Crystal & Space group & Theory & Remark & Largest local magnetic moment (spin contribution) [μB] \\
\hline
Ni2AgIO6 & R3 & HSE06 & not the ground state & 1.777 \\